DFT results

TiClF(11-20) surface (P63/mmc, No. 194), film thickness 8.1 Å by DFT-LDA → largest local spin magnetic moment μ_spin 0.582 μ_B
TeSeO4 (Ima2) by r²SCAN+rVV10 → heat of formation -0.95 eV/atom
RbKCl2 (P4/mmm, No. 123) by PBE0@PBE → computed electronic band gap 7.15 eV
Ta3Re3Si2B (P-62m) by DFT (r2SCAN) → V/N 13.9 Å³/atom